First-principles data

formula  space group  theory  V/N [Å3/atom]
tetragonal Cd1 Se8 Sn1 Zn6  P-42m, tetragonal  DFT-PBEsol  24.7
cubic P1 Pd2  Fm-3m, cubic  DFT (LDA)  14.7